DFT results

Compound, Space group, Method, Result
LiBaSrO₆At, "F-43m, cubic", GGA-PBEsol, unit cell volume (40 atoms) 543.8 Å³
K₃F₂Br, "Immm, orthorhombic", SevenNet-l3i5 (machine-learned potential), unit cell volume 318.3 Å³; number of formula units Z 2; volume per atom 26.53 Å³
PtTi₃O₈, "Pmmm, orthorhombic", HSE, unit cell volume 124.9 Å³; number of atoms in the cell 12
MgHg2Te3, Cmc21, PET-OMAD-S (machine-learned potential), unit cell volume 819.8 Å³; number of atoms in the cell 24; volume per atom 34.16 Å³
LaAu, "Pnma, orthorhombic", vdW-DF3-opt2, unit cell volume 216.2 Å³; number of atoms in the cell 8
Li₂Au, "I4/mcm, tetragonal", PBE+D3(BJ), cell volume V (12 atoms) 199.8 Å³
scandium dioxide (ScO₂), "C2/m, monoclinic", MACE-MPA-0 (machine-learned potential), unit-cell volume 131.4 Å³; number of formula units Z 4; volume per atom 10.95 Å³
Rb3Ag3Bi2, P-6m2, GGA-PBEsol, unit-cell volume 274.0 Å³; number of formula units Z 1